Computed values

Formula & Space group & System & Functional & Result \\
\hline
orthorhombic AgCuNi$_{2}$F$_{8}$ & No. 65 & - & r2SCAN+U & electrons per atom (filled shells, F 2p) 5.7; band centre from the valence band top (filled shells, F 2p) -3.83 eV \\
orthorhombic TiVW$_{2}$ & No. 71 & (001) facet & r2SCAN meta-GGA & surface energy 2.77 J/m2 \\